Computed values

r2SCAN predicts that Al₂Cu₄TiHf in P4/mmm has an imaginary part of the interband dielectric function at 0.5 eV of 8.4, an imaginary part of the interband dielectric function at 0.75 eV of 10, an imaginary part of the interband dielectric function at 1 eV of 15, an imaginary part of the interband dielectric function at 1.25 eV of 20, an imaginary part of the interband dielectric function at 1.5 eV of 22 and an imaginary part of the interband dielectric function at 2 eV of 13.
r2SCAN+U gives V₂Ti₂BeMgO₈ in C222₁ a V/N of 9.9 Å³ per atom.
SevenNet-l3i5 (machine-learned potential) gives LaGaOSe2 in Pca21 a V/N of 22.5 Å³ per atom.
r2SCAN+rVV10 predicts that Mg₅TeSe₄ in I-4m2 (at 300 K) has a Λ_median of heat-carrying phonons of 59 nm, a median v_g of heat-carrying phonons of 2.1 km/s and a median lifetime of heat-carrying phonons of 28 ps.
SevenNet-l3i5 (machine-learned potential) gives Ba2SiGeTe6 in P-1 (P-1 order with 100% unlike pairs) a V/N of 39.4 Å³ per atom.
BEEF-vdW gives WB4 in P63/mmc an elastic modulus C33 of 964 GPa, an elastic modulus C44 of 152 GPa and an elastic modulus C66 of 220 GPa.
HSE06 with spin–orbit coupling gives PtZrGe in Pnma a S_a (undoped, 300 K) of 20 uV/K, a S_a (undoped, 600 K) of 42 uV/K, a S_a (undoped, 900 K) of 46 uV/K, a Seebeck coefficient along b at zero doping and T = 300 K of -35 uV/K, a Seebeck coefficient along b at zero doping and T = 600 K of -45 uV/K and a Seebeck coefficient along b at zero doping and T = 900 K of -44 uV/K.
r2SCAN predicts that RuNiHfSc in F-43m has an unscreened Drude ħω_p of 5.09 eV, a lowest plasmon frequency of 12.96 eV, an opaque-surface solar absorptance α_sol of 45 %, a visible light transmittance of a 10 nm film of 35 % and an interband ε_2 averaged over 800–2500 nm of 30.
r2SCAN gives ZrScN₂ in R-3m a Δ_SC of 0.65 meV, a superconducting gap spread of 36 %, a λ_L of 37 nm, a ξ of 190 nm, an electronic specific heat coefficient γ including electron-phonon enhancement of 3.5 mJ/(K² mol of formula units) and a density of states at the Fermi level for both spins of 0.24 per eV per atom.
r2SCAN predicts that the (10-2) surface of InNb3O9 in P21 has a surface IP of 7.29 eV.
r2SCAN gives AlIrCeH₂ in P6₃/mmc a wavelength of the reflectance dip of 460 nm and a reflectance at the local minimum of the reflection spectrum of 26 %.
r2SCAN gives Ni₉VSi₂ in P4/mmm a minimum Ni–Si interatomic distance of 2.44 Å, a NN Ni–Ni separation of 2.45 Å and a minimum V–Ni interatomic distance of 2.46 Å.